We ran r²SCAN on H8Si9C4O15F6 [P1] and found that its formation energy from the elements is -2.27 eV per atom. We ran r2SCAN+rVV10 on K1 Pm1 Te4 [No. 125] and found that its in-plane (ab) electron effective mass is 0.37 m_e and its electron m* (∥ c) is 6.8 m_e. When Mg2Ir2Si [P4/mbm] is calculated with r²SCAN, the mean Bader charge on magnesium atoms is 1.60 e, the mean Bader charge on iridium atoms is -2.26 e and the mean Bader charge on silicon atoms is 1.32 e. We ran r2SCAN+rVV10 on RuAs2 (101) with a CoPt (001) overlayer and found that its minimum distance across the interface d_min is 2.35 Å and its interfacial dipole shift is -0.357 eV. We ran r²SCAN on Mo4 Ta5 W1 [No. 123] and found that its computed electronic band gap E_g with SOC included is 0.00 eV. When Ba4EuPd3O12 [C2/m] is calculated with r²SCAN, the 4d orbital population per Pd atom (occupied states) is 7.8, the band center ε_4d − E_F of occupied Pd states is -3.95 eV, the 2p orbital population per O atom (occupied states) is 5.0 and the band center ε_2p − E_F of occupied O states is -2.41 eV. When As1 Nb1 [No. 109] is calculated with PBEsol, the lowest ω_opt(Γ) (< 0 if imaginary) is 149.6 cm^-1. When Ba2 S4 Si1 [No. 11] is calculated with r2SCAN+rVV10, the square root of the a-axis mean-square displacement of S at 298 K is 0.115 Å, the root-mean-square displacement of sulfur atoms along b at 298 K is 0.119 Å and the root mean square atomic displacement (S, ∥ c, 298 K) is 0.107 Å. We ran r2SCAN+rVV10 on C12HNF10 [C2] and found that its 2p orbital population per F atom (occupied states) is 5.2 and its barycentre of the filled part of the F 2p band referenced to the valence band edge E_v is -6.72 eV. When Na1 Nb1 S2 [No. 194] is calculated with HSE06 + spin-orbit coupling, the undoped thermopower at 900 K with ∇T along a is 26 μV K⁻¹. We ran r²SCAN on the Mg 2p core level of Ca3 Mg1 O4 [No. 47] (reference: magnesium, in space group 194) and found that its binding energy below the valence band edge is 48.82 eV, its XPS binding energy shift is -0.68 eV, its initial-state CLS is -2.88 eV and its relaxation contribution to the binding energy shift is 2.20 eV. When Cs1 K2 O4 Os1 [No. 119] is calculated with HSE06, the maximum absolute site-projected moment within Os spheres is 0.34 Bohr magnetons and the maximum absolute site-projected moment within O spheres is 0.22 Bohr magnetons.